We ran r2SCAN on La2Ni2Ge3 [Cmcm] and found that its mean Bader basin volume (La) is 21.3 Å³, its mean Bader basin volume (Ni) is 15.0 Å³ and its mean Bader basin volume (Ge) is 21.7 Å³.